glassy TiSiOx (Ti:Si = 64:36)
functional: r²SCAN+rVV10
remark: a learned potential made the glass; this method failed its lab check; its conductivities tend to be low
Allen–Feldman thermal conductivity κAF at 300 K: 1.00 W/(m·K)
thermal diffusivity (300 K): 0.449 mm²/s

monoclinic Ag3SiF7 [Cm, monoclinic], (100) plane strained biaxially by +1.5%
functional: HSE06+BSE
electron–hole binding energy of the lowest direct excitonic state: 1.554 eV
spectral position of the lowest-energy bright exciton: 2.176 eV

monoclinic YPbGe [Pm, monoclinic]
functional: vdW-DF3-opt1
remark: doubtful
N(E) within ~0.4 eV of EF: 0.473 states/eV per atom

Ti2InC MAX phase
functional: r²SCAN+SOC
remark: The undoped crystal's own electrons and holes change the coefficient by 10 μV/K or more up to 10²¹ per cm³ at 300 K, up to 10²¹ at 600 K and up to 10²¹ at 900 K, and the second set's often at heavier doping and lower temperature too. Those values hang on the overlap, and on giving electrons and holes the same relaxation time. r2SCAN can close a real gap. HSE06 gives these bands no gap
300 K conductivity-to-relaxation-time ratio (undoped): 270 ×10¹⁸ per Ω m s
600 K conductivity-to-relaxation-time ratio (undoped): 270 ×10¹⁸ per Ω m s
900 K conductivity-to-relaxation-time ratio (undoped): 270 ×10¹⁸ per Ω m s